VO2 in I41/amd; r2SCAN meta-GGA; unit-cell volume (12 atoms) 129.8 Å³
TbBiTe₃ in R3m; r2SCAN+rVV10; volume of the conventional unit cell (hexagonal axes) 518.5 Å³; number of atoms in the cell 15
TiSn₃S₆Se₂ in R3̄m; AM05; volume of the conventional unit cell (hexagonal axes) 846.2 Å³; number of formula units Z 3; volume per atom 23.51 Å³
LuFe₂O₄ in R3̄m; r2SCAN meta-GGA; volume of the unit cell (hexagonal axes, 21 atoms) 253.5 Å³
SrCa₂GeI₂ in C2/m; r2SCAN+rVV10; unit cell volume (Z = 4) 841.9 Å³
BeHg₃Se₂Te₂ in Cmm2; DFT (PBEsol); cell volume 450.6 Å³; number of formula units Z 2
WMoTe4 in P-6m2; r2SCAN meta-GGA; unit cell volume 162.1 Å³; number of formula units Z 1
Sc5Ir4Pd in P4/mmm; DFT (PBEsol); cell volume V 164.6 Å³; number of atoms in the cell 10
Ta₃Pb in Pm3̄n; DFT (PBEsol); volume of the unit cell 149.6 Å³; number of formula units Z 2
Cu₂BeGeTe₄ in I4̄; HSE06 hybrid DFT; volume of the unit cell 411.5 Å³; number of atoms in the cell 16
Hf6Fe5Co in Immm; MACE-MPA-0 (machine-learned potential); volume of the unit cell 369.9 Å³; number of atoms in the cell 24
Mg₃CdSnSiO₈ in R3m; MACE-MPA-0 (machine-learned potential); unit cell volume (hexagonal axes) 481.0 Å³; number of formula units Z 3
PtAg in I41/amd; EAM (force field); unit cell volume 121.7 Å³; number of formula units Z 4
SrLa₂Se₂F₄ in I4/mmm; SevenNet-0+D3(BJ) (machine-learned potential); unit cell volume (Z = 2) 339.2 Å³
Ag₂HgSiO₄ in Pmn2₁; MACE-MPA-0 (machine-learned potential); cell volume 240.9 Å³; number of atoms in the cell 16
SnBi₂As₂S₇ in Cm; DFT (PBEsol); unit-cell volume 534.9 Å³; number of formula units Z 2
Rb₂CuFeF₆ in I4/mmm; r2SCAN+U; unit cell volume (20 atoms) 292.0 Å³
SrInGaTe4 in I-4; HSE06 hybrid DFT; volume of the conventional unit cell (Z = 2) 500.6 Å³
YFe6Si6 in P6/mmm; r2SCAN meta-GGA; unit cell volume 168.5 Å³; number of atoms in the cell 13; volume per atom 12.96 Å³
galena (lead sulfide) in Fm3̄m; DFT-LDA; cell volume 198.6 Å³; number of atoms in the cell 8
Ni₂ZnSi in P4/mmm; r2SCAN meta-GGA; unit-cell volume (4 atoms) 45.04 Å³
Sb₂OSe₂ in C2/m; r2SCAN+rVV10; conventional cell volume 478.2 Å³; number of atoms in the cell 20
Nb₃Mo₂Rh in Cmmm; r2SCAN meta-GGA; unit-cell volume (24 atoms) 394.9 Å³
AlGa₃AsSb₃ in P3m1; DFT (PBEsol); unit cell volume 218.2 Å³; number of formula units Z 1